## Zn₂HfO₄ (space group C2/m), electrons
r2SCAN + spin-orbit coupling results
thermopower at room temperature for a doping level of 1e+18 cm⁻³: -365 uV/K
thermopower at room temperature for a doping level of 1e+19 cm⁻³: -179 uV/K
thermopower at room temperature for a doping level of 1e+20 cm⁻³: -52 uV/K

## Sr₂MgAsP (space group Cmc2₁), electrons
HSE06 + spin-orbit coupling results
thermopower at room temperature for a doping level of 1e+18 cm⁻³: -402 uV/K
thermopower at room temperature for a doping level of 1e+19 cm⁻³: -212 uV/K
thermopower at room temperature for a doping level of 1e+20 cm⁻³: -77 uV/K
thermopower at room temperature for a doping level of 1e+21 cm⁻³: -32 uV/K